Simulation summary

According to r2SCAN meta-GGA, CrFe2PtN (space group P4/mmm, #123) has a volume per atom of 11.8 Å^3/atom.